orthorhombic NiPtCoFe in Pmm2 by PET-OMat-S (machine-learned potential) -> unit-cell volume (4 atoms) 49.59 Å³
orthorhombic Pd4La2SrAs4 in Pmmm by r²SCAN -> unit-cell volume 234.1 Å³, number of formula units Z 1, volume per atom 21.28 Å³
orthorhombic iodine monobromide (IBr) in Cmcm by BEEF-vdW (remark: doubtful: it relaxed to a cell whose proportions differ from the given one's by over 8%) -> unit-cell volume 368.8 Å³, number of formula units Z 4, volume per atom 46.10 Å³
LuInGa2O6 in P-3m1 by SevenNet-l3i5 (machine-learned potential) -> unit-cell volume (10 atoms) 120.6 Å³
orthorhombic SnCs2F2Br2Cl2 in Fmmm by HSE -> unit-cell volume (Z = 4) 1180 Å³
zircon-type LuVO4 in I41/amd by r²SCANh -> unit-cell volume 304.8 Å³, number of formula units Z 4, volume per atom 12.70 Å³
zinc-blende mercury selenide in F-43m by Stillinger-Weber (force field) -> unit-cell volume (8 atoms) 225.2 Å³
rhombohedral Cd2PI in R3m by PBE+D3 -> unit-cell volume (hexagonal axes, Z = 3) 378.5 Å³
monoclinic Al2Ge2O7 in C2/c by r²SCAN+rVV10 -> unit-cell volume 499.0 Å³, number of atoms in the cell 44
trigonal GaIn2P2Sb in P3m1 by PET-OMAD-S (machine-learned potential) -> unit-cell volume 315.9 Å³, number of atoms in the cell 12, volume per atom 26.33 Å³
monoclinic Y3GeTe2 in C2/m by r²SCAN+SOC -> unit-cell volume 338.8 Å³, number of formula units Z 2, volume per atom 28.23 Å³
rhombohedral Li4BaSb2 in R-3m by MACE-MPA-0 (machine-learned potential) -> unit-cell volume (hexagonal axes) 514.6 Å³, number of atoms in the cell 21
molybdenum (Mo) by AM05 -> unit-cell volume (2 atoms) 30.59 Å³
cubic Mo3Ag in Pm-3m by PET-OMAD-S (machine-learned potential) -> unit-cell volume (Z = 1) 61.46 Å³
tetragonal HfBa2S4 in I4/mmm by r²SCAN+rVV10 -> unit-cell volume (14 atoms) 381.6 Å³
orthorhombic Mn2O3F in Cmcm by r²SCAN+rVV10 -> unit-cell volume 233.8 Å³, number of formula units Z 4, volume per atom 9.740 Å³
trigonal HoSrCsCl6 in P312 by r²SCAN+rVV10 -> unit-cell volume (9 atoms) 327.6 Å³
monoclinic PtNi4Ti4GeSi2 in Pm by r²SCAN -> unit-cell volume (12 atoms) 163.4 Å³, volume per atom 13.62 Å³
orthorhombic TiAgScSe4 in Imma by PET-OMAD-S (machine-learned potential) -> unit-cell volume (28 atoms) 643.3 Å³
V6MoWMn8 in Fmmm by r²SCAN -> unit-cell volume 773.1 Å³, number of formula units Z 4, volume per atom 12.08 Å³
hexagonal Ca3Si5 in P-62m by r²SCAN -> unit-cell volume 178.7 Å³, number of atoms in the cell 8
cubic Rh4CuZnO8 in F-43m by PBE+U -> unit-cell volume 630.6 Å³, number of atoms in the cell 56, volume per atom 11.26 Å³
Cd2Zn3O5 in Pmn21 by r²SCAN -> unit-cell volume 987.2 Å³, number of formula units Z 8
tetragonal SnCaF4 in P4/mmm by r²SCAN -> unit-cell volume (6 atoms) 89.34 Å³, volume per atom 14.89 Å³
rhombohedral GaInCu2O4 in R-3m by GGA-PBEsol -> unit-cell volume (hexagonal axes, 48 atoms) 588.1 Å³, volume per atom 12.25 Å³
TlInS2 in C2/c by r²SCAN+rVV10 -> unit-cell volume (64 atoms) 1727 Å³
monoclinic Au3Ag4Pd2 in Cm by r²SCAN+rVV10 -> unit-cell volume (18 atoms) 296.6 Å³, volume per atom 16.48 Å³
monoclinic Zn4Pd2Y3 in C2/m by r²SCAN -> unit-cell volume (Z = 2) 357.9 Å³
monoclinic Al3CoTa4 in Cm by PET-OMat-S (machine-learned potential) -> unit-cell volume 260.5 Å³, number of atoms in the cell 16, volume per atom 16.28 Å³
PbCl2-type thorium disulfide by r²SCAN -> unit-cell volume (12 atoms) 271.6 Å³
cubic Ga16Pd7Hf6 in Fm-3m by r²SCAN -> unit-cell volume (Z = 4) 1884 Å³
CdMg2Bi2 in P-3m1 by r²SCAN -> unit-cell volume (5 atoms) 143.7 Å³